Calculated properties

Task: estimate the r2SCAN meta-GGA result for orthorhombic lithium calcium indium germanide (LiCa₂InGe₂) (space group Pnma).
Answer: conventional cell volume 538.6 Å³ and number of atoms in the cell 24

Task: estimate the r2SCAN meta-GGA result for monoclinic Cs₂Rb₂AgAuP₂ (space group C2).
Answer: cell volume V 532.3 Å³ and number of formula units Z 2

Task: estimate the MACE-MPA-0 (machine-learned potential) result for Ta2FeZn3 (space group R-3m) (remark: not the ground state).
Answer: cell volume V (hexagonal axes, Z = 3) 262.9 Å³

Task: estimate the HSE06 hybrid DFT result for Ba2CrTeO6 (space group Fm-3m).
Answer: unit cell volume (Z = 4) 538.7 Å³

Task: estimate the DFT (PBEsol) result for orthorhombic intermetallic Ta₃MnIr₄ (space group Cmmm).
Answer: unit cell volume (16 atoms) 239.4 Å³ and volume per atom 14.96 Å³

Q: What does r2SCAN meta-GGA give for trigonal Hf₃NbCN₃ (space group P3m1)?
A: The volume of the unit cell is 92.61 Å³ and the number of atoms in the cell is 8.

Task: estimate the r2SCAN meta-GGA result for rhombohedral intermetallic CaLa₃Ir₈ (space group R3m).
Answer: volume of the unit cell (hexagonal axes) 675.7 Å³ and number of atoms in the cell 36

Task: estimate the DFT (PBEsol) result for tetragonal nickel phosphide (Ni₃P₂) (space group P4̄m2).
Answer: unit cell volume 59.28 Å³ and number of formula units Z 1

Task: estimate the DFT (PBE) result for tetragonal BaNi2As2 (space group I4/mmm).
Answer: unit cell volume 203.5 Å³ and number of formula units Z 2

Task: estimate the MACE-MPA-0+D3(BJ) (machine-learned potential) result for monoclinic Mg₂SnGe₂O₈ (space group C2/m).
Answer: cell volume 288.4 Å³, number of atoms in the cell 26 and volume per atom 11.09 Å³

Q: What does optB88-vdW give for elpasolite Cs₂KScCl₆?
A: The unit cell volume (40 atoms) is 1270 Å³.

Q: What does rev-vdW-DF2 give for monoclinic CaPb₂O₂Br₂ (space group C2/m)?
A: The unit cell volume (Z = 2) is 340.2 Å³.

Task: estimate the vdW-DF2 result for tetragonal strontium calcium tin oxide (SrCa₂SnO) (space group P4/mmm).
Answer: cell volume (Z = 1) 127.0 Å³

Task: estimate the MACE-MPA-0 (machine-learned potential) result for Ge3Si5C4 (space group Pm) (remark: doubtful: it relaxed to a cell whose proportions differ from the given one's by over 8%).
Answer: cell volume 165.4 Å³ and number of atoms in the cell 12

Q: What does r2SCAN meta-GGA give for K (space group Fm-3m)?
A: The unit cell volume is 307.2 Å³ and the number of atoms in the cell is 4.

Q: What does HSE06 hybrid DFT give for rhombohedral Sn₄Se₃S (space group R3m)?
A: The cell volume (hexagonal axes, 24 atoms) is 681.1 Å³ and the volume per atom is 28.38 Å³.

Task: estimate the DFT (PBE) result for trigonal intermetallic Nb₆Ni₇Ga₆ (space group P3m1).
Answer: unit cell volume (Z = 1) 292.4 Å³

Task: estimate the r2SCAN meta-GGA result for HfW2C2 (space group R-3m).
Answer: unit cell volume (hexagonal axes) 185.0 Å³ and number of atoms in the cell 15

Q: What does r2SCAN+rVV10 give for tetragonal lithium yttrium silver telluride (LiY₂AgTe₄) (space group P4̄)?
A: The unit-cell volume is 237.1 Å³ and the number of atoms in the cell is 8.

Q: What does r2SCAN meta-GGA give for monoclinic strontium scandium molybdenum oxide (Sr₂ScMoO₆) (space group P2₁/c)?
A: The unit-cell volume is 257.2 Å³ and the number of formula units Z is 2.

Q: What does SG4 give for hexagonal intermetallic La₃Ru₂NiSn₃ (space group P6̄2m)?
A: The volume of the conventional unit cell is 194.9 Å³ and the number of atoms in the cell is 9.

Task: estimate the DFT (PBEsol) result for Sc4In2O9 (space group Cm).
Answer: unit cell volume (Z = 2) 342.1 Å³

Q: What does r2SCAN+rVV10 give for monoclinic La₃PTe₂ (space group C2/c)?
A: The unit cell volume is 758.4 Å³, the number of atoms in the cell is 24 and the volume per atom is 31.60 Å³.

Q: What does r2SCAN meta-GGA give for hexagonal scandium aluminum carbide (ScAl₃C₃) (space group P6₃/mmc)?
A: The unit-cell volume is 162.1 Å³ and the number of atoms in the cell is 14.

Task: estimate the r2SCAN+rVV10 result for Sc2SeS (space group R3m).
Answer: unit cell volume (hexagonal axes) 225.8 Å³ and number of formula units Z 3

Q: What does r2SCAN meta-GGA give for monoclinic Al₄Si₃GeP₄ (space group Cm)?
A: The unit cell volume is 498.3 Å³ and the number of formula units Z is 2.

Task: estimate the r2SCAN+rVV10 result for orthorhombic AgGaTeSe (space group I2₁2₁2₁).
Answer: unit cell volume (16 atoms) 435.2 Å³

Task: estimate the optPBE-vdW result for trigonal In₅AlP₃Sb₃ (space group P3m1).
Answer: cell volume V 367.5 Å³, number of formula units Z 1 and volume per atom 30.62 Å³

Q: What does DFT (PBEsol) give for tetragonal GeZrO₄ (space group P4̄m2)?
A: The conventional cell volume is 62.90 Å³ and the number of formula units Z is 1.

Q: What does r2SCAN meta-GGA give for Ba2FeN2 (space group I4/mmm)?
A: The cell volume (10 atoms) is 218.1 Å³.

Task: estimate the PET-MAD-S 1.6 (machine-learned potential) result for orthorhombic Ti₃Ir₂PdZnIn₂ (space group Amm2).
Answer: volume of the conventional unit cell (18 atoms) 296.2 Å³

Task: estimate the PET-OMat-S (machine-learned potential) result for MgPdTe (space group F-43m).
Answer: volume of the unit cell (12 atoms) 263.7 Å³